DFT results

Within r²SCAN, Zr3Ga2 on diamond(001) is found to have an interface energy of 3.12 J/m².
Ti3SiC2 on Ge(001) was studied in r²SCAN, where its interface energy equals -0.41 J/m².
Mo on ZnTe(110) was studied in r²SCAN, where its interface energy equals 1.66 J/m².
Within r²SCAN, Sc2Sb on GaN(000-1) is found to have an interface energy of -0.09 J/m².
WSi2 on Si(001), with Ga segregation was studied in r²SCAN, where its interface energy equals 1.64 J/m².
Ti3Pt5 on 3C-SiC(001) was studied in r²SCAN, where its interface energy equals 1.03 J/m².
C49-TiSi2 on Si(001), with Mg segregation was studied in r²SCAN, where its interface energy equals 1.58 J/m².
Within r²SCAN, VPt2 on ZnSe(110) is found to have an interface energy of 1.49 J/m².
PtGa2 on InP(110) was studied in r²SCAN, where its interface energy equals 0.73 J/m².
Ti2AlC on CdSe(0001) was studied in r²SCAN, where its interface energy equals -0.72 J/m².
Within r²SCAN, ScSi on Si(110), with Cl segregation is found to have an interface energy of 0.61 J/m².
Be on Ge(001) was studied in r²SCAN, where its interface energy equals 1.57 J/m².
Within r²SCAN, LaSi2 on Cd2SeTe(001) is found to have an interface energy of -0.851 J/m².
Within r²SCAN, NbRh on ZnO(0001) is found to have an interface energy of -1.49 J/m².
Sn on GaSb(110) was studied in r²SCAN, where its interface energy equals 0.35 J/m².
RhPb on GaSb(110) was studied in r²SCAN, where its interface energy equals 0.37 J/m².